Calculated properties

Compound, Space group, Functional, Magnetic moment per formula unit [μB]
NaBaFeH7, C222_1, r²SCAN, 0.00
SrRhAl4Si2, P4/mmm, r²SCAN, 0.00